DFT (r2SCAN) run on ZrNi2P2 [I4/mmm] finished: ε_2 at 0.5 eV excluding the intraband (Drude) term = 62, ε_2 at 0.75 eV excluding the intraband (Drude) term = 53, ε_2 at 1 eV excluding the intraband (Drude) term = 39, ε_2 at 1.25 eV excluding the intraband (Drude) term = 28, ε_2 at 1.5 eV excluding the intraband (Drude) term = 22, ε_2 at 2 eV excluding the intraband (Drude) term = 19
r²SCAN+rVV10 run on C16H16Ag2F6N2O6S4 [P-1, No. 2] finished: 4d orbital population per Ag atom (occupied states) = 9.8, occupied Ag 4d band center relative to the valence band maximum = -2.41 eV, 2p orbital population per C atom (occupied states) = 2.7, occupied C 2p band center relative to the valence band maximum = -5.71 eV, 2p orbital population per O atom (occupied states) = 4.8, occupied O 2p band center relative to the valence band maximum = -4.01 eV
hybrid DFT (HSE06) run on Pd4Cu3As [I4/mmm, No. 139], neutral antisite Pd on the As sublattice, 32 atoms per supercell, pure elements as reference (remark: doubtful: it includes the strain energy of another functional's geometry) finished: formation energy = 0.46 eV
r²SCAN+rVV10 run on C20H24CuN18O8 [P-1, No. 2] finished: Pugh's ratio B/G = 2.85, longitudinal sound velocity v_L = 4.04 km/s, transverse elastic wave velocity v_t = 1.97 km/s, Debye sound velocity v_D = 2.22 km/s, T_Debye = 311 K, theoretical minimum κ_L = 0.98 W/(m·K)
DFT (r2SCAN) run on Ta2AuZn [P4mm, No. 99] finished: minimum Au–Zn interatomic distance = 2.78 angstrom, shortest Ta–Ta distance = 2.83 angstrom
r²SCAN+U run on CaLaNiFeO6 [Pc] finished: shear elastic modulus = 79 GPa, Young modulus = 205 GPa
DFT (r2SCAN) run on CaScCu2Si2 [P-3m1, No. 164] finished: average volume per atom = 17.6 Å³/atom
DFT (r2SCAN) run on LaNi2SbP [P4/nmm, No. 129] finished: 5d orbital population per La atom (occupied states) = 2.4, lanthanum 5d band centre (filled states only, Fermi level at zero) = -3.22 eV, 4f orbital population per La atom (occupied states) = 0.2, lanthanum 4f band centre (filled states only, Fermi level at zero) = -2.09 eV, 3d orbital population per Ni atom (occupied states) = 8.9, nickel 3d band centre (filled states only, Fermi level at zero) = -2.10 eV